Task: estimate the r2SCAN result for CsCl-type NdCd.
Answer: plasma frequency 4.02 eV, rms Fermi velocity 4.34 ×10⁵ m/s, resistivity times mean free path 14.6 ×10⁻¹⁶ Ω m² and spin polarisation of current -25 %